Calculated properties

[SevenNet-0 (machine-learned potential)] Cd1 F6 Mo1 in #148: conventional cell volume (hexagonal axes) = 403.1 Å³, number of atoms in the cell = 24, volume per atom = 16.79 Å³